Calculations on Na$_3$VS$_2$Se$_2$ [Fmm2, No. 42] with OFR2 yield an electron effective mass of 1.02 mₑ.
With r2SCAN+rVV10, we obtain for C$_4$H$_4$N$_6$O$_4$ [P2$_1$/c, No. 14] an electron effective mass of 3.30 mₑ.
Calculations on C20H34N4O8 [P-1] with r2SCAN+rVV10 yield an electron effective mass of 7.60 mₑ.
With DFT (r2SCAN), we obtain for strontium plutonium oxide (SrPuO$_3$) [Imma, No. 74] an electron effective mass of 8.40 mₑ.
With r2SCAN+U, we obtain for Mg$_7$NiSi$_4$O$_{16}$ [P$\bar{1}$, No. 2] an electron effective mass of 43.00 mₑ.
With r2SCAN+D3(BJ)-ATM, we obtain for C3H12AlN [R3m] (at 2 GPa) (remark: doubtful) an electron effective mass of 1.68 mₑ.
Calculations on RbAmGeS$_4$ [P2$_1$, No. 4] with r2SCAN+rVV10 yield an electron effective mass of 13.00 mₑ.
With r2SCAN+U, we obtain for CaMn$_2$O(PO$_4$)$_2$ [Pnma, No. 62] an electron effective mass of 1.60 mₑ.